{"compound": "VMoIrAu", "space_group": "Pmmm", "method": "DFT (r2SCAN)", "volume of the conventional unit cell [Å³]": 59.12, "number of atoms in the cell": 4, "volume per atom [Å³]": 14.78}
{"compound": "LaBiAl2O6", "space_group": "I-42m", "method": "DFT (PBE)", "unit cell volume [Å³]": 221.6, "number of formula units Z": 2, "volume per atom [Å³]": 11.08}
{"compound": "L12 TaRh3", "space_group": "Pm-3m", "method": "MACE-MPA-0 (machine-learned potential)", "conventional cell volume (Z = 1) [Å³]": 59.46}
{"compound": "MgSnO2", "space_group": "P4mm", "method": "DFT-LDA", "volume of the conventional unit cell (4 atoms) [Å³]": 67.48}
{"compound": "Ge4S2SeTe", "space_group": "I-4m2", "method": "DFT (r2SCAN)", "cell volume [Å³]": 354.0, "number of formula units Z": 2}
{"compound": "Na2ScTiO4", "space_group": "P2/m", "method": "DFT (r2SCAN)", "volume of the conventional unit cell [Å³]": 89.51, "number of atoms in the cell": 8}
{"compound": "Tb3Co2Ga5Si4", "space_group": "Immm", "method": "DFT (PBE)", "cell volume (Z = 2) [Å³]": 473.8}
{"compound": "KAg11V4O16", "space_group": "Pbca", "method": "r2SCAN0", "cell volume V (128 atoms) [Å³]": 1861}
{"compound": "RhIrTa2Te4", "space_group": "P-1", "method": "r2SCAN+rVV10", "conventional cell volume [Å³]": 387.8, "number of formula units Z": 2, "volume per atom [Å³]": 24.24}
{"compound": "YNbN2", "space_group": "R-3m", "method": "DFT (PBE)", "cell volume V (hexagonal axes, Z = 3) [Å³]": 148.1, "volume per atom [Å³]": 12.34}
{"compound": "VMo4Si10", "space_group": "I4/mmm", "method": "DFT (PBEsol)", "unit cell volume [Å³]": 394.3, "number of atoms in the cell": 30}
{"compound": "ruthenium monosilicide (RuSi)", "space_group": "Immm", "method": "hybrid DFT (HSE06)", "volume of the conventional unit cell (8 atoms) [Å³]": 104.6}
{"compound": "Ni2InSn2", "space_group": "Pmmn", "method": "DFT (r2SCAN)", "conventional cell volume [Å³]": 180.3, "number of formula units Z": 2, "volume per atom [Å³]": 18.03}
{"compound": "W2RhCu", "space_group": "I4/mmm", "method": "hybrid DFT (HSE06)", "unit cell volume [Å³]": 113.5, "number of atoms in the cell": 8}
{"compound": "InCuGeS3", "space_group": "Ama2", "method": "PET-OMat-S (machine-learned potential)", "cell volume V (24 atoms) [Å³]": 487.8, "volume per atom [Å³]": 20.32}
{"compound": "Ti2PtSiGe", "space_group": "Immm", "method": "DFT (PBEsol)", "unit-cell volume [Å³]": 598.5, "number of formula units Z": 8, "volume per atom [Å³]": 14.96}
{"compound": "TaNbRuCu", "space_group": "P2/m", "method": "DFT-LDA", "volume of the conventional unit cell (4 atoms) [Å³]": 59.29}
{"compound": "Sn3PbSi", "space_group": "R3m", "method": "HSEsol", "unit cell volume (hexagonal axes, Z = 6) [Å³]": 958.5}
{"compound": "K2NaTaO8", "space_group": "I-42m", "method": "MACE-MPA-0+D3(BJ) (machine-learned potential)", "remark": "doubtful: it relaxed to a cell whose proportions differ from the given one's by over 8%", "unit-cell volume [Å³]": 362.9, "number of formula units Z": 2, "volume per atom [Å³]": 15.12}
{"compound": "CdGeSe2", "space_group": "P4/mmm", "method": "rVV10", "unit-cell volume (4 atoms) [Å³]": 95.88}
{"compound": "Fe2NiAs", "space_group": "I4/mmm", "method": "DFT (PBEsol)", "cell volume V (Z = 2) [Å³]": 92.61}
{"compound": "In6GaAs6Sb", "space_group": "R3m", "method": "DFT (PBEsol)", "unit cell volume (hexagonal axes) [Å³]": 1191, "number of formula units Z": 3}
{"compound": "TaMoCo3Ni3", "space_group": "Pm", "method": "EAM (force field)", "cell volume V (8 atoms) [Å³]": 96.79, "volume per atom [Å³]": 12.10}
{"compound": "Ga2Al3As5", "space_group": "R3m", "method": "DFT (r2SCAN)", "unit cell volume (hexagonal axes) [Å³]": 685.1, "number of atoms in the cell": 30}